First-principles data

r²SCAN+rVV10 predicts that tantalum carbide (100) on top of silicon carbide (110) (F-43m) has a shortest interfacial contact distance of 1.53 angstrom and a dipole potential step across the interface of -1.39 eV. r²SCAN+rVV10 predicts that Sb2Te(0001) on top of antimony trisulfide (100) has a shortest interfacial contact distance of 3.41 angstrom and a dipole potential step across the interface of 0.02 eV. r²SCAN+rVV10 predicts that scandium antimonide (100) on top of magnesium oxide (100) has a shortest interfacial contact distance of 2.39 angstrom and a dipole potential step across the interface of 2.08 eV. r²SCAN+rVV10 predicts that copper(100) on top of silver tetrafluoroaurate (100) has a shortest interfacial contact distance of 1.98 angstrom and a dipole potential step across the interface of -2.44 eV. r²SCAN+rVV10 predicts that copper monotelluride (001) on top of CdZnTe2(001) [zincblende (100)] has a shortest interfacial contact distance of 3.23 angstrom and a dipole potential step across the interface of -0.44 eV. r²SCAN+rVV10 gives yttrium phosphide (100) on top of silver indium telluride (001) a shortest interfacial contact distance of 2.50 angstrom and a dipole potential step across the interface of -1.43 eV. r²SCAN+rVV10 predicts that thallium bromide (100) on top of copper vanadium selenide (100) has a shortest interfacial contact distance of 2.37 angstrom. r²SCAN+rVV10 gives FeCo(110) on top of indium phosphate (112) a shortest interfacial contact distance of 1.94 angstrom and a dipole potential step across the interface of -0.86 eV.